DFT results

Within r²SCAN, Li2NiGa (space group F-43m, No. 216) is found to have a cell volume V (16 atoms) of 198.1 Å³ and a volume per atom of 12.38 Å³.
MnCoPd (space group P3m1, No. 156) was studied in SevenNet-0 (machine-learned potential), where its cell volume V equals 36.51 Å³ and its number of formula units Z equals 1.
TiRhSi (space group Pnma, No. 62) was studied in r²SCAN, where its cell volume V equals 172.0 Å³ and its number of formula units Z equals 4.
Within r²SCAN, PbBeF6 (space group P-1, No. 2) is found to have a cell volume V of 209.9 Å³ and a number of formula units Z of 2.
SrSiO3 (space group P21/c, No. 14) was studied in r²SCAN, where its cell volume V (20 atoms) equals 293.4 Å³.
Within r²SCAN, Y2NiPdGa (space group Imm2, No. 44) is found to have a cell volume V (Z = 2) of 195.6 Å³.
VPd (space group P4/nmm, No. 129) was studied in LDA, where its cell volume V (Z = 2) equals 53.95 Å³.
MgIrRuNiC (space group Pmmm) was studied in r²SCAN, where its cell volume V (Z = 1) equals 62.11 Å³.
Within MACE-MPA-0 (machine-learned potential), NaO2Cl (space group C2/c, No. 15) is found to have a cell volume V of 254.7 Å³ and a number of formula units Z of 4.
half-Heusler TiCoAs (space group F-43m) was studied in PBEsol, where its cell volume V equals 169.8 Å³, its number of atoms in the cell equals 12 and its volume per atom equals 14.15 Å³.
Within r²SCAN, Mn3Si (space group P63/mmc) (remark: not the ground state; doubtful) is found to have a cell volume V of 104.0 Å³, a number of formula units Z of 2 and a volume per atom of 13.00 Å³.
NiAs-type PtSn was studied in r²SCAN, where its cell volume V (Z = 2) equals 81.16 Å³.
ζ′-Au5Sn was studied in r²SCAN, where its cell volume V (hexagonal axes) equals 331.6 Å³ and its number of atoms in the cell equals 18.
MgCd4S5 (space group R3m) was studied in r²SCAN, where its cell volume V (hexagonal axes) equals 746.1 Å³ and its number of formula units Z equals 3.
Within SevenNet-l3i5 (machine-learned potential), infinite-layer SrCuO2 (space group P4/mmm) is found to have a cell volume V of 54.23 Å³ and a number of formula units Z of 1.
Within r²SCAN, Cd2Zn8Se7STe2 (space group C2, No. 5) is found to have a cell volume V (40 atoms) of 984.8 Å³.
Within r²SCAN, Sc12Fe6Al (space group Im-3, No. 204) is found to have a cell volume V of 745.6 Å³, a number of formula units Z of 2 and a volume per atom of 19.62 Å³.
ZrVB4 (space group P6/mmm, No. 191) was studied in PET-MAD-S 1.6 (machine-learned potential), where its cell volume V (Z = 1) equals 54.12 Å³.
Within PBE+D3(BJ)-ATM, SiC (space group I-4m2) is found to have a cell volume V of 210.6 Å³, a number of atoms in the cell of 20 and a volume per atom of 10.53 Å³.
Within PBE, MgMnTe2 (space group R3m, No. 160) (remark: not the ground state) is found to have a cell volume V (hexagonal axes, Z = 3) of 398.9 Å³.
Within PBE, Ba2Ge (space group Fm-3m, No. 225) is found to have a cell volume V (Z = 4) of 517.7 Å³.
Th4Ge3Se (space group I4/mmm, No. 139) was studied in r2SCAN+rVV10, where its cell volume V equals 441.1 Å³ and its number of atoms in the cell equals 16.
CaBiTeSeBr (space group C2/m, No. 12) was studied in PET-OMat-S+D3(BJ) (machine-learned potential), where its cell volume V (Z = 4) equals 647.8 Å³ and its volume per atom equals 32.39 Å³.
Within SevenNet-l3i5 (machine-learned potential), Hf2SnSiO8 (space group Pmm2, No. 25) is found to have a cell volume V of 316.4 Å³ and a number of formula units Z of 1.
SrFe2C2 (space group I4/mmm, No. 139) was studied in MACE-MPA-0 (machine-learned potential), where its cell volume V equals 130.9 Å³ and its number of formula units Z equals 2.
Within r²SCAN, Mn2Fe3AlB4 (space group Pmmm, No. 47) is found to have a cell volume V (10 atoms) of 90.10 Å³ and a volume per atom of 9.010 Å³.
Within HSE06, ZnInAlSe4 (space group I-4) is found to have a cell volume V (14 atoms) of 367.6 Å³ and a volume per atom of 26.25 Å³.
Ta3Ni2 (space group I4/mmm, No. 139) was studied in EAM (force field), where its cell volume V (10 atoms) equals 150.6 Å³.
Within MACE-MPA-0 (machine-learned potential), Cs4CrSnBr12 (space group R-3m, No. 166) is found to have a cell volume V (hexagonal axes, Z = 3) of 2081 Å³.
A7 P was studied in optB86b-vdW, where its cell volume V (hexagonal axes) equals 96.30 Å³, its number of atoms in the cell equals 6 and its volume per atom equals 16.05 Å³.
CaMnSe3 (space group I4/m) was studied in PBE (remark: not the ground state), where its cell volume V equals 448.7 Å³, its number of atoms in the cell equals 20 and its volume per atom equals 22.43 Å³.
Within HSE06, Hf6Ge2N (space group P-31m, No. 162) is found to have a cell volume V (9 atoms) of 177.7 Å³ and a volume per atom of 19.75 Å³.